Calculated properties

[HISS] trigonal rubidium sodium iridium fluoride (RbNaIrF6) in P312: conventional cell volume (9 atoms) = 168.3 Å³
[GGA-PBEsol] triclinic indium aluminum gallium telluride (In2AlGaTe6) in P1: conventional cell volume (10 atoms) = 332.1 Å³